Simulation summary

## monoclinic Si2H7NS (Cc, no. 9), +1.5% biaxial strain in the (001) plane
SCAN results
me*: 0.62 m0

## monoclinic C4H9PO4S (Pc, no. 7)
HSE06+D3(BJ) results
remark: doubtful
me*: 2.75 m0

## Pb2AlTaO6 (Fm-3m)
mBJ results
me*: 0.32 m0

## monoclinic Cu2NiGeO4 (P2/m, no. 10)
r2SCAN+U results
me*: 0.58 m0